Crystal & Space group & System & Method & Result & experimental value \\
\hline
tetragonal Cr5Si3 & - & - & optB88-vdW & a 9.076 angstrom; cell length c 4.582 angstrom & a = 9.17, c = 4.636 Å (tetragonal, X-ray diffraction) \\
Ge2P2S6 & Pc & - & r²SCAN+rVV10 & averaged Ge self-IFC 88 N/m; averaged P self-IFC 373 N/m; averaged S self-IFC 148 N/m & - \\
TlVOBr3Cl & P1 & - & r²SCAN+rVV10 & lowest zone-centre optic mode frequency (negative when imaginary) 34.04 cm⁻¹ & - \\
caesium graphite & P6/mmm & - & DFT-r2SCAN & electron occupation of the 5p subshell per cesium atom 6.0; E_F-referenced center of mass of the occupied Cs 5p partial DOS -11.05 eV; electron occupation of the 2p subshell per carbon atom 2.9; E_F-referenced center of mass of the occupied C 2p partial DOS -7.95 eV & - \\
monolayer HfSSe stacked on monolayer PtTeSe & - & - & r²SCAN+rVV10 & binding energy per unit area 14.66 meV Å⁻²; d_int 3.387 angstrom; interface dipole energy -0.025 eV & - \\
InAl2P2Sb & I-4m2 & at p = 4 GPa & r²SCANh & calculated E_gap 1.71 eV & - \\
BaCl2·H2O & Pnma & O(i) center & r²SCAN with HSE06 band edges & transition level ε(+1/+2) measured down from the CBM 6.52 eV; transition level ε(0/+1) measured from the VBM 0.98 eV; transition level ε(0/+1) measured down from the CBM 5.63 eV; transition level ε(-2/0) measured from the VBM 2.73 eV; transition level ε(-2/0) measured down from the CBM 3.89 eV & - \\
YCuW2O8 & P-1 & F(O) center, 2i position, fractional coordinates 0.49, 0.27, 0.07 & r²SCAN with HSE06 band edges & number of unpaired electrons per defect of charge +1 0.00; number of unpaired electrons per defect of charge 0 1 & - \\
FeGaRuO6 & P-31c & - & r²SCAN+U & site-resolved magnetic moment (Fe) 3.99 μB; site-resolved magnetic moment (Ru) -1.08 μB; site-resolved magnetic moment (O) 0.04 μB & - \\
Li4ZrF8 & Pnma & - & DFT-r2SCAN & shear modulus of elasticity 40.3 GPa; Young modulus 101 GPa; ν 0.25; mass density 3.51 g/cm3; inverse volume compressibility 67.7 GPa; universal anisotropy 0.10 & - \\
Li3CuB3O7 & P-1 & - & r²SCAN+U & EFG V_zz (Cu) -10.7 ×10²¹ V/m²; Cu-site field-gradient asymmetry parameter 0.08; Cu quadrupolar coupling constant C_Q (absolute value) 56.9 MHz; position of the highest-frequency peak in the copper NQR spectrum 28.5 MHz & - \\
Ba3Si2As4 & C2/c & - & HISS & calculated largest gap near E_F 1.525 eV; calculated energy gap between occupied and unoccupied states 1.525 eV & - \\
Ca2ScOsO6 & P21/c & - & DFT-r2SCAN & Ca-projected mean phonon frequency 205 cm⁻¹; Sc-projected mean phonon frequency 294 cm⁻¹; Os-projected mean phonon frequency 199 cm⁻¹; O-projected mean phonon frequency 425 cm⁻¹ & - \\
copper indium disulfide & Pna21 & - & HSE06+SOC & electrical conductivity per relaxation time σ/τ of the undoped material at 900 K 0.0036 ×10¹⁸ per Ω m s & - \\
TiCuAu2 & Pmmm & - & DFT-r2SCAN & mean atomic volume 15.7 Å³/atom & - \\
fluorite thorium(IV) oxide & - & - & DFT-r2SCAN & ΔH_f -4.19 eV atom⁻¹ & formation enthalpy -1222 kJ/mol, or -4.222 eV/atom (298 K) \\